Calculated properties

With r²SCAN, we obtain for intermetallic Co4PtNi in #25 a conventional cell volume of 69.65 Å³ and a number of atoms in the cell of 6. With HSE06, we obtain for CuAlSi2P4 in I-4 a unit cell volume (16 atoms) of 296.3 Å³. Calculations on Y3GaSe4S2 in #1 with PBEsol yield a unit-cell volume of 482.4 Å³, a number of formula units Z of 2 and a volume per atom of 24.12 Å³. Calculations on B2 MgLa with PET-MAD-S 1.6 (machine-learned potential) yield a conventional cell volume (Z = 1) of 63.15 Å³. With r²SCAN, we obtain for intermetallic Cr2Rh3 in #139 a volume of the conventional unit cell (10 atoms) of 128.4 Å³. With r²SCAN, we obtain for Ni3Cu in Pm-3m a unit cell volume of 42.76 Å³ and a number of formula units Z of 1. With r²SCAN+rVV10, we obtain for Zr3Se5 (zirconium selenide) in #156 a cell volume of 1537 Å³ and a number of atoms in the cell of 64. Calculations on Na4SiO4 in P-421c with PBE yield a unit cell volume of 238.7 Å³ and a number of formula units Z of 2. Calculations on zirconium monotelluride (ZrTe) in #129 with r²SCAN yield a unit cell volume of 105.6 Å³ and a number of atoms in the cell of 4. With r²SCAN, we obtain for BeV2SiO8 in C2 a unit cell volume (Z = 2) of 408.7 Å³. With r²SCAN, we obtain for Y12Fe2Ni2GaPb in Immm a volume of the conventional unit cell (Z = 2) of 923.8 Å³. With HSEsol, we obtain for intermetallic Al2Nb4MoW5 in #8 a conventional cell volume of 382.4 Å³ and a number of formula units Z of 2. With PBE, we obtain for PdCr2O6 in P42/mnm a unit cell volume of 179.8 Å³ and a number of formula units Z of 2. Calculations on InGa2AlO6 (indium gallium aluminum oxide) in #8 with PBEsol yield a unit-cell volume of 221.5 Å³ and a number of atoms in the cell of 20. With r²SCAN+rVV10, we obtain for AlAsS3 in C2/m a unit cell volume (20 atoms) of 432.2 Å³ and a volume per atom of 21.61 Å³. With HSE06+D3, we obtain for rubidium germanium tribromide (RbGeBr3) in #161 a conventional cell volume (hexagonal axes) of 982.5 Å³ and a number of atoms in the cell of 30.